Calculated properties

1. La₄ZnAl₂ (space group R3̄m): DFT-r2SCAN Bader partial charge averaged over La sites 1.01 e, Bader partial charge averaged over Zn sites -0.80 e, Bader partial charge averaged over Al sites -1.62 e
2. yttrium monoaluminate (space group Pmc2₁): DFT-r2SCAN (remark: signs depend on the cell's orientation) second-order nonlinear coefficient d33 0.88 pm/V, second-order nonlinear coefficient d31 -0.55 pm/V, second-order nonlinear coefficient d32 -0.07 pm/V